Calculated properties

1. LiNiP [P4/nmm], in the RhNiP lattice: PBEsol+DMFT electronic heat capacity coefficient 5.034 mJ/(mol K²)